Cs<sub>3</sub>Na<sub>2</sub>LaF<sub>9</sub> (No. 164); r2SCAN meta-GGA; magnetisation μ<sub>0M</sub> 0.040 T; DOS spin polarization at E<sub>F</sub> -94 %